the NaBr(110)/InS(101) interface was studied in r2SCAN+rVV10, where its ideal work of separation (W$_{sep}$) equals 0.374 J/m2, its shortest interfacial contact distance equals 2.81 Å and its potential step due to the interface dipole equals -0.670 eV.
Within r2SCAN+rVV10, the YIr$_2$(111)/ZrRu(111) interface is found to have an ideal work of separation (W$_{sep}$) of 3.65 J/m2, a shortest interfacial contact distance of 2.53 Å and a Φ(film) − Φ(substrate) of -0.249 eV.
the BaMg$_2$Bi$_2$(10$\bar{1}$1)/BeTe(110) interface was studied in r2SCAN+rVV10, where its ideal work of separation (W$_{sep}$) equals 0.324 J/m2, its shortest interfacial contact distance equals 2.74 Å and its potential step due to the interface dipole equals -0.314 eV.
the LiCl(100)/SrSiO$_3$(11$\bar{1}$) interface was studied in r2SCAN+rVV10, where its ideal work of separation (W$_{sep}$) equals 0.527 J/m2, its shortest interfacial contact distance equals 1.80 Å and its potential step due to the interface dipole equals 0.165 eV.
Within r2SCAN+rVV10, the hexagonal CdS(10$\bar{1}$0)/hexagonal CdSe(10$\bar{1}$0) interface is found to have an ideal work of separation (W$_{sep}$) of 0.93 J/m2, a shortest interfacial contact distance of 2.55 Å and a potential step due to the interface dipole of -0.12 eV.
Pt(001) on a Ti-terminated CaTiO$_3$(010) (orthorhombic perovskite structure) substrate was studied in r2SCAN+rVV10 (remark: this method failed a lab check: a work of adhesion's change between two substrates), where its separation work equals 1.42 J/m2, its W$_{ad}$ (capped at 2γ_metal) equals 1.42 J/m2 and its contact angle (CA) equals 116 °.
Within r2SCAN+rVV10, Pmmn Ag3Sn(001) on Fddd TiSi2(111), fit 2 is found to have an ideal work of separation (W$_{sep}$) of 1.43 J/m2, a shortest interfacial contact distance of 2.55 Å and a Φ(film) − Φ(substrate) of -0.177 eV.
P4/mmm FePd(100) on Fm-3m SrO(100), fit 2 was studied in r2SCAN+rVV10 (remark: this method failed a lab check: work of separation), where its ideal work of separation (W$_{sep}$) equals 1.50 J/m2.
Within r2SCAN+rVV10, the Ca$_3$AsN(100)/HfSe$_3$(001) interface is found to have an ideal work of separation (W$_{sep}$) of 1.16 J/m2 and a shortest interfacial contact distance of 2.99 Å.
the monoclinic MoO$_2$(010)/CuAl$_2$(110) interface was studied in r2SCAN+rVV10, where its ideal work of separation (W$_{sep}$) equals 2.49 J/m2, its shortest interfacial contact distance equals 1.81 Å and its Φ(film) − Φ(substrate) equals 1.63 eV.
the AgBr(110)/SiB$_3$(110) interface, lattice match 2 was studied in r2SCAN+rVV10, where its ideal work of separation (W$_{sep}$) equals 1.51 J/m2, its shortest interfacial contact distance equals 2.05 Å and its potential step due to the interface dipole equals 0.775 eV.
the PaIr$_3$(110)/RuAl(110) interface was studied in r2SCAN+rVV10, where its ideal work of separation (W$_{sep}$) equals 5.19 J/m2, its shortest interfacial contact distance equals 2.51 Å and its Φ(film) − Φ(substrate) equals -0.28 eV.
Fddd TiGe2(010) on P63/mmc Li3As(0001) was studied in r2SCAN+rVV10 (remark: this method failed a lab check: work of separation), where its ideal work of separation (W$_{sep}$) equals 0.70 J/m2.
Fm-3m Cu(110) on Pmc21 AlGaN2(100) [wurtzite (11-20)], fit 3 was studied in r2SCAN+rVV10 (remark: this method failed a lab check: work of separation), where its ideal work of separation (W$_{sep}$) equals 1.90 J/m2.
Within r2SCAN+rVV10, the Ca$_4$Al$_6$O$_{13}$(100)/Ca$_2$PI(10$\bar{1}$4) interface is found to have an ideal work of separation (W$_{sep}$) of 1.09 J/m2, a shortest interfacial contact distance of 2.19 Å and a potential step due to the interface dipole of -1.35 eV.
P2/c NiWO4(010) on P41212 TeO2(101) was studied in r2SCAN+rVV10, where its ideal work of separation (W$_{sep}$) equals 0.69 J/m2, its shortest interfacial contact distance equals 2.12 Å and its potential step due to the interface dipole equals 0.57 eV.